Simulation summary

compound, space group, theory, remark, result
orthorhombic Mg2SiTe4, "Pnma, #62", r²SCAN+rVV10, -, cell volume 831.9 Å³; number of atoms in the cell 28
BaSrHf2O6, P4/mmm, DFT (LDA), -, unit cell volume 136.5 Å³; number of formula units Z 1
orthorhombic YNi4Si, "Cmmm, #65", r²SCAN+rVV10, -, cell volume V 158.2 Å³; number of atoms in the cell 12
tetragonal potassium tetrafluorogallate (KGaF4), "I-4m2, #119", DFT-PBE, -, unit cell volume 208.0 Å³; number of atoms in the cell 12
CuAlO2, R-3m, DFT-PBE, -, "unit-cell volume (hexagonal axes, 12 atoms) 115.2 Å³; volume per atom 9.597 Å³"
tetragonal Y4Ir, "I4/m, #87", DFT-r2SCAN, -, unit cell volume 282.4 Å³; number of atoms in the cell 10
Ca2AuGa, Fm-3m, SCAN, -, cell volume V (16 atoms) 372.2 Å³
orthorhombic calcium tellurate (CaTeO4), "Pbcn, #60", DFT-HSE06, -, unit-cell volume (24 atoms) 332.9 Å³
MgHg3SSe3, P3m1, PET-OMat-S (machine-learned potential), -, volume of the unit cell (8 atoms) 231.0 Å³
orthorhombic Mg2ZnGa3, "Fmmm, #69", DFT-r2SCAN, -, unit cell volume 860.2 Å³; number of formula units Z 8; volume per atom 17.92 Å³
rhombohedral BaRuNi3O8, "R-3m, #166", DFT-PBEsol, doubtful, "unit cell volume (hexagonal axes, 39 atoms) 535.7 Å³; volume per atom 13.74 Å³"
monoclinic Co2PtNi6, "C2/m, #12", DFT-PBEsol, -, cell volume V (18 atoms) 197.6 Å³; volume per atom 10.98 Å³
monoclinic MgZn3Hg2S5Se, "Cm, #8", DFT-HSE06, -, unit cell volume (Z = 2) 546.7 Å³
Be2B2O5, Cm, DFT-r2SCAN, -, unit cell volume 130.3 Å³; number of formula units Z 2
rhombohedral SnGe3Si6, "R3m, #160", MACE-MPA-0 (machine-learned potential), -, conventional cell volume (hexagonal axes) 678.9 Å³; number of atoms in the cell 30
cubic ZnLi3, "Pm-3m, #221", HSEsol, -, conventional cell volume (4 atoms) 66.17 Å³
orthorhombic Sc2HfO5, "Cmcm, #63", DFT-r2SCAN, -, volume of the conventional unit cell (Z = 4) 428.2 Å³; volume per atom 13.38 Å³
cubic YCu2Pb, "Fm-3m, #225", DFT-r2SCAN, -, unit cell volume (16 atoms) 302.3 Å³
orthorhombic thallium metavanadate (TlVO3), "Pbcm, #57", DFT-HSE06, -, volume of the conventional unit cell 351.8 Å³; number of atoms in the cell 20
tetragonal Mg2Zn3O5, "I-4m2, #119", DFT (LDA), -, unit-cell volume 232.0 Å³; number of atoms in the cell 20
Co4Pt3, I4/mmm, MEAM (force field), -, unit cell volume (Z = 2) 182.8 Å³
orthorhombic potassium plumbate (K2PbO3), "Cmcm, #63", DFT-PBEsol, -, volume of the unit cell (Z = 4) 445.2 Å³; volume per atom 18.55 Å³
ZnMo2O4, P1, r²SCAN+U, -, unit-cell volume 498.5 Å³; number of formula units Z 6; volume per atom 11.87 Å³
cubic La7Te8, "Fm-3m, #225", r²SCAN+rVV10, -, volume of the unit cell 2138 Å³; number of formula units Z 4
tetragonal Mn2CoFe, "P4/mmm, #123", MEAM (force field), -, unit-cell volume (Z = 1) 46.68 Å³
tetragonal lead(II) fluoride (PbF2), "P4_2/mnm, #136", DFT-PBE, -, cell volume V (6 atoms) 127.7 Å³
CuPt-ordered InGaAs2, R3m, DFT-PBEsol, -, volume of the unit cell (hexagonal axes) 306.3 Å³; number of formula units Z 3; volume per atom 25.53 Å³
trigonal PdNiBiSb, "P3m1, #156", DFT-PBE, -, conventional cell volume 81.90 Å³; number of formula units Z 1
TiAuZnAl, F-43m, r²SCAN+SOC, -, cell volume V (Z = 4) 251.3 Å³; volume per atom 15.70 Å³
cubic ZnAuF3, "Pm-3m, #221", DFT-PBE, -, unit cell volume (5 atoms) 67.85 Å³
monoclinic Ba2Cu3AgO4, "C2/m, #12", MACE-MPA-0 (machine-learned potential), -, cell volume V (20 atoms) 351.2 Å³
rhombohedral Cd4SeTe3, "R3m, #160", PET-MAD-S 1.6 (machine-learned potential), -, unit cell volume (hexagonal axes) 806.1 Å³; number of formula units Z 3